| Compound | Space group | Method | Result |
|---|---|---|---|
| PdNi₃Si₄ | #6 | PET-OMat-S (machine-learned potential) | volume of the conventional unit cell 103.0 Å³; number of formula units Z 1 |
| BeCd₄SSe₄ | #160 | DFT (PBEsol) | volume of the conventional unit cell (hexagonal axes, Z = 3) 753.6 Å³ |
| BaCa2MgSn2O8 | P-3 | hybrid DFT (HSE06) | volume of the conventional unit cell (14 atoms) 204.8 Å³; volume per atom 14.63 Å³ |
| Sc₃InN₄ | #221 | WC | volume of the conventional unit cell 92.52 Å³; number of formula units Z 1; volume per atom 11.56 Å³ |
| TaNiP | #62 | PET-OMat-S (machine-learned potential) | volume of the conventional unit cell 155.8 Å³; number of atoms in the cell 12; volume per atom 12.99 Å³ |
| VGa | #123 | DFT (r2SCAN) | volume of the conventional unit cell 27.98 Å³; number of atoms in the cell 2; volume per atom 13.99 Å³ |
| In₃AlGeSiAs₄ | #31 | r²SCAN+rVV10 | volume of the conventional unit cell 1018 Å³; number of formula units Z 4 |
| YPdCu₄ | #187 | DFT (r2SCAN) | volume of the conventional unit cell (6 atoms) 91.08 Å³ |
| β-tin Ge | - | vdW-DF-cx | volume of the conventional unit cell 77.38 Å³; number of atoms in the cell 4 |
| Mg₁₄SiSb | #38 | DFT (PBE) | volume of the conventional unit cell (Z = 2) 714.6 Å³ |
| ReRu | #221 | DFT (PBEsol) | volume of the conventional unit cell (2 atoms) 28.45 Å³ |
| In₄N₃P | #6 | MS0 | volume of the conventional unit cell 143.6 Å³; number of atoms in the cell 8 |